Computed values

Within r2SCAN+rVV10, CuAl2-type Ta₂Ni [I4/mcm] is found to have a cell volume V (Z = 4) of 183.8 Å³ and a volume per atom of 15.32 Å³.
Within DFT (r2SCAN), NaIrTe₂ [P3̄m1] is found to have a cell volume V (4 atoms) of 100.7 Å³.
Within SevenNet-0 (machine-learned potential), hexagonal barium vanadium trisulfide [P6₃/mmc] is found to have a volume of the conventional unit cell of 224.6 Å³ and a number of atoms in the cell of 10.
h-tungstic oxide [P6/mmm] was studied in PET-MAD-S 1.6 (machine-learned potential), where its unit cell volume equals 178.9 Å³ and its number of formula units Z equals 3.
Within DFT (r2SCAN), Nb₅MoNiCuB₆ [Cm] is found to have a volume of the unit cell (Z = 2) of 311.4 Å³.
MoB2P4 [P63mc] was studied in DFT (r2SCAN), where its conventional cell volume equals 190.3 Å³, its number of atoms in the cell equals 14 and its volume per atom equals 13.59 Å³.
BFO [R3m] was studied in DFT (r2SCAN), where its cell volume (hexagonal axes, Z = 3) equals 193.0 Å³ and its volume per atom equals 12.87 Å³.
Within DFT (r2SCAN), Li₈YO₆ [R3̄] is found to have a volume of the unit cell (hexagonal axes, Z = 3) of 426.2 Å³.
cesium trichlorochromate(II) [C2/c] was studied in r2SCAN+U, where its unit cell volume equals 575.4 Å³ and its number of atoms in the cell equals 20.
CaBAsO₅ [C2/c] was studied in DFT (r2SCAN), where its cell volume V (32 atoms) equals 304.3 Å³.
Ca₂Bi₂(PO₄)₃Cl [P1] was studied in r2SCAN+rVV10, where its unit cell volume (Z = 1) equals 280.6 Å³ and its volume per atom equals 14.03 Å³.
Lu₄TiN₅ [Immm] was studied in DFT (r2SCAN), where its cell volume equals 248.2 Å³, its number of atoms in the cell equals 20 and its volume per atom equals 12.41 Å³.
Within hybrid DFT (HSE06), Ti₂Co₃NiSi₄ [C222] is found to have a cell volume V (20 atoms) of 248.1 Å³.
Within DFT (r2SCAN), aluminium antimonide is found to have a unit cell volume of 235.5 Å³ and a number of formula units Z of 4.
V2ZnHg3Ga2 [Fmmm] was studied in DFT (r2SCAN), where its cell volume equals 534.9 Å³ and its number of formula units Z equals 4.
Within r2SCAN+rVV10, Pt₃Se₄TeS [Cm] is found to have a unit cell volume of 383.6 Å³, a number of atoms in the cell of 18 and a volume per atom of 21.31 Å³.